{"compound": "Mn3Si (trimanganese silicide)", "space_group": "P4/mmm, no. 123", "method": "r²SCAN+SOC", "magnetic moment per formula unit [μB]": 0.01}
{"compound": "CsErSe4", "space_group": "P4/nbm, no. 125", "method": "GGA-PBEsol", "remark": "not the ground state", "magnetic moment [μB per formula unit]": 2.71}
{"compound": "Ba3Ni2Cr(P2O7)3", "space_group": "P-1", "method": "r²SCAN+U", "remark": "the magnetic order is undecided", "magnetic moment [μB per formula unit]": 4.00}
{"compound": "Fe3Co4In", "space_group": "P4/mmm, no. 123", "method": "r²SCAN", "net magnetic moment per formula unit [μB]": 15.00}
{"compound": "MnFe6PtN2", "space_group": "P4/mmm, no. 123", "method": "r²SCAN", "net magnetic moment [μB per formula unit]": 20.37}
{"compound": "RbBi4Se7", "space_group": "C2/m, no. 12", "method": "r²SCAN+rVV10", "net moment per formula unit [μB]": 0.00}
{"compound": "CsRbMnF5", "space_group": "Pmmm, no. 47", "method": "vdW-DF2", "remark": "other calculations of this phase find no net moment", "magnetic moment per formula unit [μB]": 4.0}
{"compound": "NaTbSe2", "space_group": "R-3m, no. 166", "method": "GGA-PBEsol", "remark": "other calculations of this phase find no net moment", "total magnetic moment per formula unit [μB]": 6.0}